Computed values

Formula & Space group & Case & Method & Work function φ [eV] \\
\hline
Ti3Cu2Al4 & C2/m & (010) surface, 8.5 Å film & GGA-PBEsol & 4.53 \\
CO5Ti4 & C2/m & (11-2)-oriented surface & r2SCAN meta-GGA & 3.50 \\
Heusler InMgNi2 & Fm-3m & (111)-oriented surface, top layer half a plane of Mg, then Ni & r2SCAN meta-GGA & 3.57 \\
B4Mn2W & Immm & (112)-oriented surface & r2SCAN meta-GGA & 4.75 \\
LaMgZn & P-62m & (11-21) surface, ending in 2 Zn over 2 La & r2SCAN meta-GGA & 3.11 \\
Fe2W & P6_3/mmc & (11-20)-oriented surface & r2SCAN meta-GGA & 4.24 \\
MnRhRuTa & F-43m & (111)-oriented surface, top layer Rh, then Ta & r2SCAN meta-GGA & 4.39 \\
In2Rh & P-62m & (10-10)-oriented surface, 6.4 Å thick & HISS & 4.38 \\
B2Fe7Sc3 & R-3m & (11-26)-oriented surface & r2SCAN meta-GGA & 3.80 \\
CrO6PdTe & P4_2nm & (001)-oriented surface, top layer Cr, then 2 O & r2SCAN meta-GGA & 4.32 \\
FePdSb4 & P2_1/c & (010)-oriented surface, 12.7 Å thick & DFT-LDA & 4.39 \\
C2Ga6Ta9W & P312 & (2-1-12)-oriented surface & r2SCAN meta-GGA & 4.44 \\
CGaY3 & Pm-3m & (100)-oriented surface, top layer YGa, then Y2C & r2SCAN meta-GGA & 2.85 \\
MnTiW2 & P4/nmm & (100)-oriented surface, 4.3 Å thick & GGA-PBEsol & 4.61 \\
Cu2LuO4 & I4_1/a & (211)-oriented surface, top layer O, then Cu & r2SCAN meta-GGA & 5.39 \\
InPd2 & Pnma & (001)-oriented surface, 16.5 Å thick & optPBE-vdW & 4.60 \\
Hf3Zr & P6_3/mmc & (20-21)-oriented surface & r2SCAN meta-GGA & 3.89 \\
AuNi2Y2 & Cmmm & (001)-oriented surface, top layer 2 Y, then Ni2Au & r2SCAN meta-GGA & 3.18 \\
Ruddlesden-Popper CoO4Sr2 & - & (001)-oriented surface, top layer O, then Sr & r2SCAN meta-GGA & 3.12 \\
MnNbSe4V & Cm & (100)-oriented surface, top layer half a plane of Mn, then Se, Se and Nb & r2SCAN meta-GGA & 3.69 \\
B6Be2Nb3Ti & P6/mmm & (10-11)-oriented surface & r2SCAN meta-GGA & 3.98 \\
B4Co4LaTh & Cmmm & (041)-oriented surface, spin polarisation off & r2SCAN meta-GGA & 3.43 \\
C2MoTi & R-3m & (10-10)-oriented surface, 3.5 Å thick & GGA-PBEsol & 3.91 \\
MoRu3 & P6_3/mmc & (0001)-oriented surface, top layer MoRu3, then MoRu3 & r2SCAN meta-GGA & 4.61 \\
Ca2MgAu & P4/mmm & (110) surface, 5.1 Å film & SG4 & 2.61 \\
Cr4V3 & R3m & (11-20)-oriented surface, 6.1 Å thick & r2SCAN+rVV10 & 4.96 \\
BPt3 & Imm2 & (010)-oriented surface, top layer Pt, then PtB & r2SCAN meta-GGA & 5.14 \\
CoPd & - & thin (10-10)-oriented layer, thickness ≈ 9 Å, indexed as {211} in the underlying cubic cell, Cu substituted for the outermost Pd & r2SCAN meta-GGA & 4.61 \\
BS3Y4 & Cmmm & (201)-oriented surface & r2SCAN meta-GGA & 2.83 \\
CuRh2Ti & Fm-3m & (110)-oriented surface & r2SCAN+rVV10 & 4.78 \\
Zn3Zr & P6_3/mmc & (0001)-oriented surface, 6.5 Å thick & r2SCAN meta-GGA & 4.10 \\
AlPd2 & Pnma & (001)-oriented surface, 3.9 Å thick & r2SCAN+rVV10 & 4.55 \\